1. KLiReBr6 (P-31c): r2SCAN+rVV10 energy above the convex hull 49 meV per atom, cohesive energy 3.21 eV atom⁻¹, density 4.27 g cm⁻³, formation energy E_f calculated with spin–orbit coupling (SOC) -1.042 eV atom⁻¹
2. Re4Si7 (Cm), negative charge carriers (e⁻): HSE06+SOC highest power factor normalised by the relaxation time at 300 K with a Seebeck coefficient of magnitude no less than 100 microvolts per K 8.1 ×10¹⁰ W/(m K² s)
3. Ta2Pt3Se8 (Pbam), hydrogen interstitial (H(i)): r2SCAN with HSE06 band edges (+1/0) thermodynamic transition level above the valence band edge 1.13 eV, (+1/0) thermodynamic transition level below the conduction band edge 0.04 eV
4. Hf3Ti3GaSb2 (P-62m): r2SCAN CIE 1976 lightness 75, CIE 1976 a* coordinate 4, colour coordinate b* 8, CIELAB chroma C* 9
5. VFeRu3 (P-1): r2SCAN magnetization M 0.00 Bohr magnetons per atom
6. KAgNiF6 (F-43m), (311) surface plane: r2SCAN+U (remark: may be polar) specific surface energy 0.68 J/m2
7. Pb7PtCr8O32 (P1): r2SCAN modulus of elasticity in shear 18 GPa, elastic modulus 47 GPa
8. Ca2HfS4 (Pbam): r2SCAN B/G 1.90, longitudinal wave velocity 5.17 km s⁻¹, S-wave velocity VS 2.88 km s⁻¹, vm 3.21 km s⁻¹, Debye temperature TD 337 K, minimum lattice thermal conductivity 0.76 W/(m·K)
9. bilayer with WTeS on top of WSSe: r2SCAN+rVV10 with HSE06 band edges (remark: this method failed a lab check: barrier for holes) valence band offset of WSSe with respect to WTeS 0.771 eV
10. ScTi2As (Cmcm), lattice fixed to that of ScZr2As: WC computed bandgap 0.00 eV
11. BaGe2As2 (P42mc): r2SCAN+rVV10 me* 0.32 m_e
12. CaRhAl4 (Pmma): r2SCAN main component Vzz of the EFG tensor at Ca -2.21 ×10²¹ V/m², asymmetry parameter η of the Ca EFG tensor 0.87, magnitude of the Ca quadrupole coupling constant 2.18 MHz, Ca NQR frequency ν_NQR (highest line) 0.428 MHz, main component Vzz of the EFG tensor at Rh 1.28 ×10²¹ V/m², asymmetry parameter η of the Rh EFG tensor 0.56